Computed values

Within MACE-MPA-0 (machine-learned potential), Ta3NbC2 (space group P2/m) is found to have a cell volume V (12 atoms) of 166.4 Å³.

In2Ga3N3As2 (space group Cm) was studied in r²SCAN+D3(BJ)-ATM, where its cell volume V equals 333.7 Å³ and its number of formula units Z equals 2.

RuTaO5 (space group P21/c) was studied in r²SCAN+rVV10, where its conventional cell volume equals 320.3 Å³, its number of atoms in the cell equals 28 and its volume per atom equals 11.44 Å³.

lanthanum yttriate (space group Imma, No. 74) was studied in PET-OMat-S (machine-learned potential), where its volume of the conventional unit cell equals 313.7 Å³ and its number of formula units Z equals 4.